Simulation summary

With BLYP, we obtain for Co<sub>2</sub>Fe<sub>2</sub>NbZr in No. 44 (remark: doubtful; another spin order may be lower) a net moment per formula unit of 3.05 μB. With r2SCAN meta-GGA, we obtain for Au<sub>3</sub>Cr in No. 221 a net magnetic moment of 4.63 μB/formula unit.